Simulation summary

crystal & space group & system & method & remark & result \\
\hline
Cd3TeS2 & Fdd2 & N on Te's site, in the growth that favours it most & r²SCAN+rVV10 with HSE06 band edges & further charges may be stable & formation energy with Fermi level at valence band top (charge +1) 4.19 eV; formation energy with Fermi level at valence band top (charge 0) 3.50 eV; formation energy with Fermi level at valence band top (charge -1) 3.71 eV \\
ordered Hf0.75Zr0.25O2 & P1 & V(Hf), 1a position (0, 0.5, 0.44), optimal growth conditions for forming this defect & r²SCAN with HSE06 band edges & - & formation energy with Fermi level at valence band top (charge +1) 5.67 eV; formation energy with Fermi level at valence band top (charge 0) 6.96 eV; formation energy with Fermi level at valence band top (charge -1) 8.33 eV; formation energy with Fermi level at valence band top (charge -2) 9.98 eV; formation energy with Fermi level at valence band top (charge -4) 13.49 eV \\
Zn2Ge2As3P & C2 & O on As's site, site 2a at 0 0.74 0, in the growth that favours it most & r²SCAN with HSE06 band edges & further charges may be stable & formation energy with Fermi level at valence band top (charge +1) 1.65 eV; formation energy with Fermi level at valence band top (charge 0) 2.28 eV; formation energy with Fermi level at valence band top (charge -1) 2.78 eV \\
NbRuSb half-Heusler & - & H(i), Δμ at the growth limit of lowest defect ΔHf & r²SCAN with HSE06 band edges & - & formation energy with Fermi level at valence band top (charge +1) 0.68 eV; formation energy with Fermi level at valence band top (charge 0) 1.70 eV; formation energy with Fermi level at valence band top (charge -1) 3.25 eV \\